DFT results

CaPd4Sb2 (P42/mnm) by r2SCAN → Ca 3d partial density of states at the Fermi level per eV per Ca atom 0.41, Pd 4d partial density of states at the Fermi level per eV per Pd atom 0.36, Sb 5s partial density of states at the Fermi level per eV per Sb atom 0.035, Sb 5p partial density of states at the Fermi level per eV per Sb atom 0.66
MoNi14Rh (Amm2) by r2SCAN → Mo 4d partial density of states at the Fermi level per eV per Mo atom 1.08, Ni 3d partial density of states at the Fermi level per eV per Ni atom 1.10, Rh 4d partial density of states at the Fermi level per eV per Rh atom 0.59
Pt5Cu6Ag (Cmmm, No. 65) by r2SCAN → Pt 5d partial density of states at the Fermi level per eV per Pt atom 0.58, Cu 3d partial density of states at the Fermi level per eV per Cu atom 0.26, Ag 4d partial density of states at the Fermi level per eV per Ag atom 0.092
BaPtP2 (P2/m, No. 10) by r2SCAN → Ba 5d partial density of states at the Fermi level per eV per Ba atom 0.12, Pt 5d partial density of states at the Fermi level per eV per Pt atom 0.032, P 3p partial density of states at the Fermi level per eV per P atom 0.064
CaSnRuO6 (P-31c, No. 163) by r2SCAN → Ca 3d partial density of states at the Fermi level per eV per Ca atom 0.038, Sn 5s partial density of states at the Fermi level per eV per Sn atom 0.017, Sn 5p partial density of states at the Fermi level per eV per Sn atom 0.037, Ru 4d partial density of states at the Fermi level per eV per Ru atom 1.44, O 2p partial density of states at the Fermi level per eV per O atom 0.41
La3GeSb (Cmcm, No. 63) by r2SCAN+rVV10 → La 5d partial density of states at the Fermi level per eV per La atom 0.93, La 4f partial density of states at the Fermi level per eV per La atom 0.070, Ge 4s partial density of states at the Fermi level per eV per Ge atom 0.011, Ge 4p partial density of states at the Fermi level per eV per Ge atom 0.16, Sb 5s partial density of states at the Fermi level per eV per Sb atom 0.004, Sb 5p partial density of states at the Fermi level per eV per Sb atom 0.074
ScPtP (P-6m2, No. 187) by r2SCAN → Sc 3d partial density of states at the Fermi level per eV per Sc atom 0.59, Pt 5d partial density of states at the Fermi level per eV per Pt atom 0.17, P 3p partial density of states at the Fermi level per eV per P atom 0.19
Mg4MnPt15 (P4/mmm) by r2SCAN → Mn 3d partial density of states at the Fermi level per eV per Mn atom 0.27, Pt 5d partial density of states at the Fermi level per eV per Pt atom 0.86
HfPt6Zn5 (Cmmm) by r2SCAN → Hf 5d partial density of states at the Fermi level per eV per Hf atom 0.39, Pt 5d partial density of states at the Fermi level per eV per Pt atom 0.12, Zn 3d partial density of states at the Fermi level per eV per Zn atom 0.006
MgCu4Sb (F-43m, No. 216) by r2SCAN → Cu 3d partial density of states at the Fermi level per eV per Cu atom 0.080, Sb 5s partial density of states at the Fermi level per eV per Sb atom 0.16, Sb 5p partial density of states at the Fermi level per eV per Sb atom 0.38
NiAs-type CrTe by r2SCAN → Cr 3d partial density of states at the Fermi level per eV per Cr atom 0.39, Te 5s partial density of states at the Fermi level per eV per Te atom 0.038, Te 5p partial density of states at the Fermi level per eV per Te atom 0.27
La2Ir4Sb3As (P-4m2, No. 115) by r2SCAN → La 5d partial density of states at the Fermi level per eV per La atom 0.54, La 4f partial density of states at the Fermi level per eV per La atom 0.11, Ir 5d partial density of states at the Fermi level per eV per Ir atom 0.59, Sb 5s partial density of states at the Fermi level per eV per Sb atom 0.026, Sb 5p partial density of states at the Fermi level per eV per Sb atom 0.30, As 4s partial density of states at the Fermi level per eV per As atom 0.056
BaMg2Si (P4/nmm) by r2SCAN → Ba 5d partial density of states at the Fermi level per eV per Ba atom 0.39, Si 3p partial density of states at the Fermi level per eV per Si atom 0.11
Y4Al5Si6 (Cmc21, No. 36) by r2SCAN → Y 4d partial density of states at the Fermi level per eV per Y atom 0.64, Al 3p partial density of states at the Fermi level per eV per Al atom 0.20, Si 3p partial density of states at the Fermi level per eV per Si atom 0.18
ScHfRh2 (Fm-3m) by r2SCAN → Sc 3d partial density of states at the Fermi level per eV per Sc atom 0.51, Hf 5d partial density of states at the Fermi level per eV per Hf atom 0.75, Rh 4d partial density of states at the Fermi level per eV per Rh atom 0.68
CrCoRu2 (P4/mmm, No. 123) by r2SCAN → Cr 3d partial density of states at the Fermi level per eV per Cr atom 0.77, Co 3d partial density of states at the Fermi level per eV per Co atom 0.66, Ru 4d partial density of states at the Fermi level per eV per Ru atom 0.89
TaNiPd (Cmcm) by r2SCAN → Ta 5d partial density of states at the Fermi level per eV per Ta atom 0.86, Ni 3d partial density of states at the Fermi level per eV per Ni atom 0.49, Pd 4d partial density of states at the Fermi level per eV per Pd atom 0.21
Tb3Mn2C6 (P63/m, No. 176) by r2SCAN → Tb 5d partial density of states at the Fermi level per eV per Tb atom 0.20, Mn 3d partial density of states at the Fermi level per eV per Mn atom 0.37, C 2p partial density of states at the Fermi level per eV per C atom 0.096
SrMg10Pd2 (Fmmm, No. 69) by r2SCAN → Sr 4d partial density of states at the Fermi level per eV per Sr atom 1.29, Pd 4d partial density of states at the Fermi level per eV per Pd atom 0.13
Ti13Nb3 (Amm2) by r2SCAN → Ti 3d partial density of states at the Fermi level per eV per Ti atom 1.04, Nb 4d partial density of states at the Fermi level per eV per Nb atom 0.86
LaMg5Ni2 (Immm, No. 71) by r2SCAN → La 5d partial density of states at the Fermi level per eV per La atom 1.14, La 4f partial density of states at the Fermi level per eV per La atom 0.10, Ni 3d partial density of states at the Fermi level per eV per Ni atom 0.47
Ti2Cr3Si (R-3m, No. 166) by r2SCAN → Ti 3d partial density of states at the Fermi level per eV per Ti atom 1.10, Cr 3d partial density of states at the Fermi level per eV per Cr atom 0.81, Si 3p partial density of states at the Fermi level per eV per Si atom 0.13
Zr3RhO (Cmcm, No. 63) by r2SCAN → Zr 4d partial density of states at the Fermi level per eV per Zr atom 0.54, Rh 4d partial density of states at the Fermi level per eV per Rh atom 0.38, O 2p partial density of states at the Fermi level per eV per O atom 0.048
TaV5Mo6 (Immm, No. 71) by r2SCAN → Ta 5d partial density of states at the Fermi level per eV per Ta atom 0.37, V 3d partial density of states at the Fermi level per eV per V atom 0.59, Mo 4d partial density of states at the Fermi level per eV per Mo atom 0.47